Computed values

1. Ag5HgSbO6 (P-31c): r2SCAN meta-GGA worst-axis ρ_0λ 712 ×10⁻¹⁶ Ω m²
2. Hg3 I2 Sb2 (P-1): vdW-DF3-opt2 formation energy from the elements -0.23 eV/atom